ZrO₂ in #12 by GGA-PBEsol → volume of the conventional unit cell (24 atoms) 353.2 Å³
PdCo₈ in #139 by HSE06 hybrid DFT (remark: doubtful: it relaxed to a cell whose proportions differ from the given one's by over 8%) → volume of the conventional unit cell (18 atoms) 221.6 Å³
La2Pt2In in P4/mbm by r2SCAN meta-GGA → unit cell volume (Z = 2) 247.9 Å³
epsilon-InSe by PBE+D3(BJ) → unit cell volume (8 atoms) 233.5 Å³